Computed values

Calculations on GeO2 [P63/mmc] with DFT-PBEsol yield a unit cell volume (12 atoms) of 257.5 Å³.

Calculations on MgCdO2 [R3m] with SevenNet-0 (machine-learned potential) yield a volume of the unit cell (hexagonal axes) of 175.2 Å³, a number of formula units Z of 3 and a volume per atom of 14.60 Å³.

With DFT-PBEsol, we obtain for Ta2Ru2VN5 [P-6m2] a cell volume V (10 atoms) of 100.0 Å³.

With DFT (r2SCAN), we obtain for TlAgZn2Se4 [I-42m] a conventional cell volume of 412.3 Å³ and a number of formula units Z of 2.

With PET-OMat-S (machine-learned potential), we obtain for WMoN2 [P63/mmc] a unit cell volume of 81.57 Å³ and a number of formula units Z of 2.

Calculations on RbPS3 [Immm] with r2SCAN+D3(BJ) yield a volume of the unit cell of 534.2 Å³ and a number of atoms in the cell of 20.

Calculations on Ba2InGe3 [Cm] with DFT (r2SCAN) yield a unit cell volume (12 atoms) of 358.2 Å³.

With r2SCAN+rVV10, we obtain for Pb5Bi4Ge2Te13 [P-1] a volume of the conventional unit cell (Z = 1) of 820.6 Å³.

Calculations on zircon-type HfSiO4 with DFT (LDA) yield a conventional cell volume of 253.4 Å³ and a number of atoms in the cell of 24.

Calculations on Ti2Co3Sn2 [R3m] with DFT (r2SCAN) yield a unit-cell volume (hexagonal axes) of 318.2 Å³ and a number of formula units Z of 3.

With DFT-PBEsol, we obtain for Ta2SiGe3 [Amm2] a conventional cell volume of 186.0 Å³ and a number of formula units Z of 2.

With DFT-PBEsol, we obtain for RbNa4I5 [C2/m] a cell volume of 715.9 Å³ and a number of atoms in the cell of 20.